DFT results

CaY2Rh3 (P4/mmm); DFT-r2SCAN; energy above the convex hull: 5 meV per atom; cohesive energy Ec: 5.16 eV atom⁻¹; DOS(EF): 0.39 per eV per atom; γ_bare: 5.52 mJ/(mol K²); density: 7.32 g/cm3
AgAl3Ge2Mg3 (P-62m); DFT-r2SCAN; energy above the convex hull: 39 meV per atom; cohesive energy Ec: 3.10 eV atom⁻¹; DOS(EF): 0.29 per eV per atom; γ_bare: 6.21 mJ/(mol K²); density: 4.14 g/cm3
Ti4Ir2N (Fd-3m); DFT-r2SCAN; energy above the convex hull: 23 meV per atom; cohesive energy Ec: 6.58 eV atom⁻¹; DOS(EF): 0.92 per eV per atom; γ_bare: 15.26 mJ/(mol K²); density: 10.04 g/cm3; ΔHf (incl. SOC): -1.191 eV atom⁻¹
Hf4Ni2SbP (Pm); DFT-r2SCAN; energy above the convex hull: 47 meV per atom; cohesive energy Ec: 5.85 eV atom⁻¹; DOS(EF): 0.61 per eV per atom; γ_bare: 11.52 mJ/(mol K²); density: 11.59 g/cm3; ΔHf (incl. SOC): -0.768 eV atom⁻¹